DFT results

At the r2SCAN level, YSc2S4 (space group Cmcm) shows a ħω_p of 2.29 eV, a Fermi-surface rms average of v_F of 3.16 ×10⁵ m/s, a figure of merit ρ_0λ of 36.4 ×10⁻¹⁶ Ω m², a lowest free-carrier plasma energy of 1.47 eV, a maximum Drude plasma frequency of 3.37 eV and a resistivity–mean free path product along the best axis of 19.2 ×10⁻¹⁶ Ω m².

According to PBEsol, a (100) slab of TaWO4 (space group Pmn2_1) (slab thickness = 6.9 Å) (remark: doubtful: the cell isn't fully relaxed) has a specific surface energy of 1.53 J m⁻².

At the r2SCAN level, CoSn (space group P6/mmm) shows a formation energy per atom of 0.05 eV/atom. Experimentally, it has a formation enthalpy of -7 kcal/mol (298 K).

According to HSE06, CaTiS3 (space group Pm-3m) (remark: doubtful: it includes the strain energy of another functional's geometry) has a formation energy per atom of -1.47 eV/atom.

At the Boltzmann equation in r²SCAN, with P's mass set to 74.9 level, Mg2Sn2As3P (space group C2) (temperature: 300, mass of: P, mass: 74.9) shows a relative coherence contribution to the lattice thermal conductivity at 300 K (BTE, r2SCAN, one element's mass changed) of 0.55 %, a relative weight of four-phonon processes in the scattering of heat-conducting phonons at 300 K after changing the mass of one atomic species (r2SCAN Boltzmann transport) of 9.1 %, a mean free path Λ_50 at which the normalized cumulative κ_lat reaches 0.5 (r²SCAN BTE, one element's mass modified, T = 300 K) of 229.0 nm, a κ_L along a at 300 K (BTE, r2SCAN, one element's mass modified) of 14.17 W m-1 K-1, a phonon thermal conductivity along the b axis at T = 300 K from r²SCAN Boltzmann transport calculations with the mass of one atomic species modified of 13.25 W m-1 K-1 and a c-axis lattice thermal conductivity at 300 K from the Boltzmann transport equation in r2SCAN with the atomic mass of one element altered of 12.67 W m-1 K-1.

At the r²SCAN+rVV10 level, Si-doped Al<sub>2</sub>O<sub>3</sub> glass (23 cation % Si) (remark: a learned potential made the glass) shows a Cahill-Pohl minimum thermal conductivity at 300 K of 1.4 W m-1 K-1, a Cahill-Pohl minimum thermal conductivity at high temperature of 1.8 W m-1 K-1, a P-wave velocity V_P of 7.57 km/s and a transverse speed of sound of 4.24 km/s.

According to r²SCAN with HSE06 band edges, the TaN/H-terminated diamond(111) contact (remark: this method failed its lab check) has a Schottky barrier to the conduction band of 4.68 eV and a Schottky barrier to the valence band of 0.62 eV.

According to r2SCAN, MgPdPt4 (space group P21/m) has a V_zz(Mg) of -0.38 ×10²¹ V/m², a η_Q(Mg) of 0.63, a magnitude of the Mg quadrupole coupling constant of 1.82 MHz, a highest-frequency Mg NQR line of 0.512 MHz, a V_zz(Pd) of 3.87 ×10²¹ V/m² and a η_Q(Pd) of 0.93.